First-principles data

Q: What does HSE06 + SOC give for the interface of ZnSe with Mg0.625Zn0.375S, (001) orientation, at the in-plane lattice constant of GaAs?
A: The conduction band step from the first layer to the second layer is 0.374 eV, the valence band step from the second layer to the first layer is 1.16 eV, the computed bandgap of the first layer is 2.32 eV and the computed bandgap of the second layer is 3.85 eV.

Q: What does r2SCAN with HSE06 band edges give for AuIn2 on a Ga2AsP(110) substrate (remark: this method failed its lab check)?
A: The barrier height Φ_Bn is 1.25 eV and the barrier height Φ_Bp is 0.56 eV.

Q: What does r²SCAN give for RhTi2Te4 in C2/m?
A: The crystal density is 7.12 g cm⁻³, the signed distance to the hull of all other phases (positive above) is 59 meV per atom, the cohesive energy per atom is 4.12 eV/atom and the density of states at the Fermi energy is 0.47 per eV per atom.

Task: estimate the r²SCAN result for CsRbGa2As2O7 in Imm2.
Answer: As-site V_zz -24.3 ×10²¹ V/m², EFG asymmetry parameter η at the As site 0.06, abs(C_Q) for As 183 MHz and highest zero-field quadrupole resonance frequency of the As nuclei 91.4 MHz